{"formula": "Cu2Au4Ge", "sg": "Cmmm", "xc": "r²SCAN", "permittivity at 633 nm (ε1)": -14, "permittivity at 633 nm (ε2)": 17}
{"formula": "B2 neptunium arsenide", "xc": "r²SCAN", "permittivity at 633 nm (ε1)": 7.4, "permittivity at 633 nm (ε2)": 15}